CoNiF4 (#65) (temp. 600 K) was studied in r2SCAN+U, where its cubic force at classical thermal amplitudes (% of harmonic) equals 28, its four-phonon scattering as a percentage of all scattering of heat-carrying phonons equals 18 and its coherence contribution to lattice thermal conductivity in percent equals 8.

gunningite (ZnSO4·H2O) (temp. 300 K) was studied in r²SCAN, where its cubic force at classical thermal amplitudes (% of harmonic) equals 15.

MgLu2S4 thiospinel (temp. 300 K) was studied in r²SCAN, where its cubic force at classical thermal amplitudes (% of harmonic) equals 19, its four-phonon scattering as a percentage of all scattering of heat-carrying phonons equals 8 and its coherence contribution to lattice thermal conductivity in percent equals 2.

Within r2SCAN+rVV10, MgZnSe2 (Pmn21) (at 300 K) is found to have a cubic force at classical thermal amplitudes (% of harmonic) of 21, a four-phonon scattering as a percentage of all scattering of heat-carrying phonons of 14 and a coherence contribution to lattice thermal conductivity in percent of 1.

Within r²SCAN, Nb5Ba2O9 (#123) (temp. 300 K) is found to have a cubic force at classical thermal amplitudes (% of harmonic) of 14, a four-phonon scattering as a percentage of all scattering of heat-carrying phonons of 6 and a coherence contribution to lattice thermal conductivity in percent of 3.

Within r2SCAN+rVV10, chromium diselenide (#160) (temp. 300 K) is found to have a cubic force at classical thermal amplitudes (% of harmonic) of 17, a four-phonon scattering as a percentage of all scattering of heat-carrying phonons of 3 and a coherence contribution to lattice thermal conductivity in percent of 0.00.

yttrium(III) fluoride (#165) (temp. 300 K) was studied in r²SCAN, where its cubic force at classical thermal amplitudes (% of harmonic) equals 14, its four-phonon scattering as a percentage of all scattering of heat-carrying phonons equals 10 and its coherence contribution to lattice thermal conductivity in percent equals 43.

double perovskite barium nickel tungstate (temp. 300 K) was studied in r2SCAN+U, where its cubic force at classical thermal amplitudes (% of harmonic) equals 16, its four-phonon scattering as a percentage of all scattering of heat-carrying phonons equals 6 and its coherence contribution to lattice thermal conductivity in percent equals 5.

Within r2SCAN+U, FeBiSbO6 (#147) (temp. 600 K) is found to have a cubic force at classical thermal amplitudes (% of harmonic) of 21, a four-phonon scattering as a percentage of all scattering of heat-carrying phonons of 10 and a coherence contribution to lattice thermal conductivity in percent of 17.

indium tellurate (#58) (temp. 300 K) was studied in r²SCAN, where its cubic force at classical thermal amplitudes (% of harmonic) equals 13, its four-phonon scattering as a percentage of all scattering of heat-carrying phonons equals 4 and its coherence contribution to lattice thermal conductivity in percent equals 2.

Within r²SCAN, magnesium thioaluminate (#227) (temp. 600 K) is found to have a cubic force at classical thermal amplitudes (% of harmonic) of 22, a four-phonon scattering as a percentage of all scattering of heat-carrying phonons of 9 and a coherence contribution to lattice thermal conductivity in percent of 13.

ZnMg5N4 (#59) (temp. 300 K) was studied in r²SCAN, where its cubic force at classical thermal amplitudes (% of harmonic) equals 16, its four-phonon scattering as a percentage of all scattering of heat-carrying phonons equals 8 and its coherence contribution to lattice thermal conductivity in percent equals 9.

Within r²SCAN, Na5Nd4Si4O16F (I-4) (at 300 K) is found to have a cubic force at classical thermal amplitudes (% of harmonic) of 15, a four-phonon scattering as a percentage of all scattering of heat-carrying phonons of 24 and a coherence contribution to lattice thermal conductivity in percent of 54.

Within r²SCAN, type-II clathrate elemental silicon (temp. 300 K) is found to have a cubic force at classical thermal amplitudes (% of harmonic) of 15, a four-phonon scattering as a percentage of all scattering of heat-carrying phonons of 5 and a coherence contribution to lattice thermal conductivity in percent of 1.

PtTe2F (#12) (temp. 600 K) was studied in r2SCAN+rVV10, where its cubic force at classical thermal amplitudes (% of harmonic) equals 25, its four-phonon scattering as a percentage of all scattering of heat-carrying phonons equals 14 and its coherence contribution to lattice thermal conductivity in percent equals 7.

Within r²SCAN, KNaTeO3·3H2O (#159) (temp. 300 K) is found to have a cubic force at classical thermal amplitudes (% of harmonic) of 21.